Crystal	Space group	Method	Remark	Result
Mg7PtV16O48	P-1	r²SCAN	-	volume 11.4 Å³ per atom
Ge₅C₃	I-42m	PBEsol	doubtful: the gap is so narrow that the bands may be inverted	hole mass (harmonic mean over directions) 0.220 m_e